Simulation summary

Compound  Space group  Method  Result
VSe2  Cmce  r2SCAN+rVV10  formation energy relative to the convex hull 8 meV atom⁻¹; cohesive energy E_c 4.29 eV atom⁻¹; theoretical density 5.59 g cm⁻³
KAg2RhCl6  R-3  r2SCAN+rVV10  formation energy relative to the convex hull 39 meV atom⁻¹; cohesive energy E_c 3.17 eV atom⁻¹; theoretical density 3.66 g cm⁻³
C5H4NO3PSn  P21/c  r2SCAN+rVV10  formation energy relative to the convex hull 174 meV atom⁻¹; cohesive energy E_c 5.18 eV atom⁻¹; theoretical density 2.48 g cm⁻³; ΔH_f (incl. SOC) -0.628 eV atom⁻¹
K4As2Se5  P21/c  r2SCAN+rVV10  formation energy relative to the convex hull 0.0 meV atom⁻¹; cohesive energy E_c 3.07 eV atom⁻¹; theoretical density 3.32 g cm⁻³
C14H10N2O9Zn  C2/c  r2SCAN+rVV10  formation energy relative to the convex hull 180 meV atom⁻¹; cohesive energy E_c 5.25 eV atom⁻¹; theoretical density 1.95 g cm⁻³
SrMgNi(PO4)2  P-1  r2SCAN+U  formation energy relative to the convex hull 0.0 meV atom⁻¹; theoretical density 3.94 g cm⁻³
Rb3La2PuTe6  C2/m  r2SCAN+rVV10  formation energy relative to the convex hull 0.0 meV atom⁻¹; cohesive energy E_c 4.12 eV atom⁻¹; theoretical density 5.36 g cm⁻³; ΔH_f (incl. SOC) -1.634 eV atom⁻¹
NiPdO3  R-3  r2SCAN+U  formation energy relative to the convex hull 0.0 meV atom⁻¹; theoretical density 6.86 g cm⁻³